Computed values

Calculations on ScZr3Mn8 in Cm with DFT (r2SCAN) yield a resistivity times mean free path along worst axis of 35.7 ×10⁻¹⁶ Ω m² and a spin polarisation of current of 32 %. With DFT (r2SCAN), we obtain for Mn4Pd7Au in P-1 a calculated band gap with spin-orbit coupling of 0.00 eV. Calculations on Cs2AuI in R3m with WC yield a calculated band gap of 2.90 eV. With HSE12s, we obtain for MnFeSi8 in Cmmm (remark: doubtful: the cell isn't fully relaxed) a volume of 14.2 Å³ per atom. Calculations on SnGe2Si in I-42d (at 600 K) with DFT (r2SCAN) yield a frequency below which heat is carried in 100 nm grains (50%) of 65 cm-1 and a frequency below which heat is carried in 100 nm grains (90%) of 163 cm-1. With DFT (r2SCAN), we obtain for CaZn2 in P63/mmc a mean Bader basin volume (Ca) of 14.5 Å³ and a mean Bader basin volume (Zn) of 21.9 Å³. With HSE06 fit to orders, we obtain for FeRuO4 in I41md (transition: Néel) a mean-field Néel temperature by the fit to orders in HSE06 of 711 K, a Curie-Weiss temperature by the fit to orders in HSE06 of -1065 K, a magnon bandwidth by the fit to orders in HSE06 of 123 meV and a magnon speed by the fit to orders in HSE06 of 35.2 km/s. With DFT (r2SCAN), we obtain for Cs4Mg3H10 in Cmce an electronic permittivity of 3.22, an ionic permittivity of 5.00, a refractive index of 1.79, a birefringence of 0.023, a reflectance below the gap of 0.081 and an electronic polarisability of 31.9 Å³ per formula unit. Calculations on Mn_W (next to 8 W) in NbW3Mo2 in P4/mmm (1 in 12) with SOGGA yield a density of states within about 0.4 eV of the Fermi level of 0.567 states/eV per atom, a spin polarisation near the Fermi level of 11.14 %, a net spin moment of the cell of 1.184 μB and a largest spin moment on one atom of 1.527 μB. Calculations on Nb6MnMg in Pm-3 (-1.6% uniaxial strain along [111]) with hybrid DFT (HSE06) yield a calculated band gap of 0.00 eV. With hybrid DFT (HSE06), we obtain for CsCoCrF6 in C2/m a sizes of the largest moments within atomic spheres (Co) of 2.64 μB and a sizes of the largest moments within atomic spheres (Cr) of 2.41 μB. With DFT (PBEsol), we obtain for Rb2TeCl2Br4 in I4/m a lowest optical phonon at the zone centre (negative if imaginary) of -26.47 cm⁻¹. Calculations on YScS3 in C2/m with r²SCAN+D3(BJ) yield a mean distance from Sc to its 6 nearest neighbours of 2.639 Å and a mean distance from Y to its 6 nearest neighbours of 2.734 Å. With DFT (r2SCAN), we obtain for Pd4Cu2S in P4/mmm a density of 9.69 g/cm³, an energy above competing phases of 84 meV/atom, a cohesive energy of 4.01 eV/atom and a states at Fermi level of 0.48 per eV per atom. Calculations on Hf3FeN in Cmcm with DFT (r2SCAN) yield a plasma frequency of 2.14 eV, a rms Fermi velocity of 2.20 ×10⁵ m/s, a resistivity times mean free path of 25.8 ×10⁻¹⁶ Ω m², a lowest plasma frequency of 1.44 eV, a highest plasma frequency of 2.97 eV and a resistivity times mean free path along best axis of 14.2 ×10⁻¹⁶ Ω m². Calculations on N_O in CoBO3 in R-3c with r²SCAN with HSE06 band edges yield a transition level above valence band (+1/0) of 1.08 eV, a transition level below conduction band (+1/0) of 2.18 eV, a transition level above valence band (0/-1) of 2.76 eV and a transition level below conduction band (0/-1) of 0.50 eV. Calculations on vanadium incorporated on the Zr site in melt-quenched amorphous O0.6667Zr0.3333 (mean over sites, Fermi level at the valence band's top, against bcc V and ω-Zr) with DFT (r2SCAN) (remark: the same calculation in HSE06 failed its lab check; a learned potential made the glass) yield a formation energy (charge +1) of 2.11 eV, a formation energy (charge 0) of 3.66 eV, a formation energy (charge -1) of 5.93 eV and a formation energy (charge -2) of 9.46 eV. Calculations on Ca on Al's site next to N on O's site in α-Al2O3 in R-3c with hybrid DFT (HSE06) yield a binding energy (positive if they attract) (Ca_Al(-1) + N_O(+1) → Ca_Al–N_O(0)) of 1.17 eV, a binding energy (positive if they attract) (Ca_Al(-1) + N_O(0) → Ca_Al–N_O(-1)) of 0.15 eV and a binding energy (positive if they attract) (Ca_Al(-1) + N_O(-1) → Ca_Al–N_O(-2)) of -1.08 eV. Calculations on K3GaSe3 in P21/c with r²SCAN+rVV10 yield a mean Bader charge (K) of 0.80 e, a mean Bader charge (Ga) of 1.03 e and a mean Bader charge (Se) of -1.15 e. With DFT (r2SCAN), we obtain for BaRh2Al9 in P6/mmm a reflectance (450 nm) of 60 %, a reflectance (550 nm) of 61 %, a reflectance (633 nm) of 59 % and a reflectance (650 nm) of 58 %. With DFT (r2SCAN), we obtain for TbCoSn2 in P-1 (remark: 4f moments left out) a log moment slope with log volume of 2.26 and a hydrostatic bulk modulus of 78.8 GPa. With r²SCAN + SOC, we obtain for Na2Mn2CrS6 in C2/m a magnetic anisotropy constant of 0.31 MJ/m³, a magnetic anisotropy energy of 0.14 meV per magnetic atom, a magnetic anisotropy field of 1.4 T, a magnetic hardness parameter of 1.13, a bound on the energy product of 60 kJ/m³ and a spin magnetisation of 0.55 T. Calculations on BaIrO2 in Cmcm (+1% biaxial strain in the (010) plane) with DFT (PBEsol) yield a density of states within about 0.2 eV of the Fermi level of 0.401 states/eV per atom, an energy relative to the unstrained cell of 1.625 meV/atom and a mean in-plane stress, positive in tension of 1.655 GPa. Calculations on SrCaCd2Sn2 in P3m1 with DFT (PBEsol) yield a lowest optical phonon at the zone centre (negative if imaginary) of 71.90 cm⁻¹. With DFT (r2SCAN), we obtain for LaScHfIr2 in I-4m2 a colour CIELAB (L*) of 75, a colour CIELAB (a*) of -1, a colour CIELAB (b*) of 1 and a colour CIELAB (C*) of 1. With DFT (r2SCAN), we obtain for Pb3P6O6N8 in P-3 a mean Bader basin volume (Pb) of 21.1 Å³, a mean Bader basin volume (P) of 3.2 Å³, a mean Bader basin volume (O) of 14.4 Å³ and a mean Bader basin volume (N) of 14.5 Å³. With HSE06 + SOC, we obtain for Y3In3ZrSe8 in R-3m a undoped Seebeck coefficient (300 K) of 400 μV/K, a undoped Seebeck coefficient (600 K) of 226 μV/K and a undoped Seebeck coefficient (900 K) of 171 μV/K. With DFT (r2SCAN), we obtain for polar Dion–Jacobson phase CsNdNb2O7 a bulk modulus of 75 GPa. With DFT (r2SCAN), we obtain for Ti3IrN in Cmcm an elastic constant (C11) of 413 GPa, an elastic constant (C12) of 141 GPa, an elastic constant (C13) of 103 GPa, an elastic constant (C22) of 336 GPa, an elastic constant (C23) of 169 GPa and an elastic constant (C33) of 379 GPa. With DFT (r2SCAN), we obtain for Na2BeGeS4 in I-4 a hole mass (in the ab plane) of 1.2 m_e and a hole mass (along c) of 0.51 m_e. Calculations on LiV2Br8 in C2/m with r²SCAN+U+rVV10 yield a nearest neighbours (V–Br) of 2.31 Å and a nearest neighbours (Li–Br) of 2.71 Å. With DFT (r2SCAN), we obtain for YScZn10 in Pmmm a mean Bader basin volume (Y) of 16.5 Å³, a mean Bader basin volume (Sc) of 13.1 Å³ and a mean Bader basin volume (Zn) of 16.3 Å³.